DFT results

## RbNiU2S4 in Cmcm
r2SCAN meta-GGA results
net magnetization: 0.31 T
spin polarization at the Fermi level: 99 %

## P63/mmc Ti2GaN(10-11) on top of F-43m BAs(110)
r2SCAN+rVV10 with HSE06 band edges results
remark: this method failed a lab check: a barrier's change between two metals on one substrate
n-type Schottky barrier: 1.27 eV
p-type Schottky barrier: 0.48 eV